First-principles data

r²SCAN run on monoclinic As3BIn4Sb2 in Cm finished: average of the 4 shortest interatomic distances from the B site = 2.289 Å